Computed values

Crystal  Space group  System  Theory  Bulk modulus [GPa]  measured
Au  -  at 6 GPa  GGA-PBEsol  209  Au (Fm-3m) at ambient pressure: bulk modulus = 165 GPa (typical value)
ordered Sc₀.₂₅In₀.₇₅N  Pm3̄m, No. 221  -  GGA-PBEsol  185  -
LaY₃Se₄  Pm3̄m, No. 221  -  PET-OMAD-S (machine-learned potential)  82  -
WZ InAs  -  -  GGA-PBEsol  55  InAs (zincblende, F-43m): bulk modulus = 60 GPa
Ga₃N₂As  I4̄m2, No. 119  -  GGA-PBEsol  127  -
PtIr3S6  Pc  -  r²SCAN  177  -
LaI  P63/mmc  -  MACE-MPA-0 (machine-learned potential)  49  -
SrCd₂Ge₂  I4/mmm, No. 139  -  GGA-PBEsol  55  -
ordered Mg₀.₅Hg₀.₅Se  R3m, No. 160  -  GGA-PBEsol  49  -
Ti2ReB6  P-6m2  -  GGA-PBE  257  -
Ba₂NH  R3̄m, No. 166  +0.5% biaxial strain in the (0001) plane  GGA-PBEsol  36  -
MnMo₂N₃  P4/mmm, No. 123  -  r²SCAN  287  -